First-principles data

intermetallic Fe$_4$CoMnNi$_2$ (space group P4/mmm, #123) / DFT-PBE / cell volume (Z = 1): 92.72 Å³
thorium carbide Th$_8$C (space group Fm-3m, #225) / DFT-r2SCAN / unit-cell volume: 1066 Å³ / number of atoms in the cell: 36
intermetallic CrFeCo$_2$ (space group P4/mmm, #123) / DFT-r2SCAN / volume of the conventional unit cell (Z = 1): 45.64 Å³ / volume per atom: 11.41 Å³
ErRh2Si (erbium rhodium silicide) (space group Cmcm) / DFT-PBE / unit-cell volume: 281.3 Å³ / number of formula units Z: 4 / volume per atom: 17.58 Å³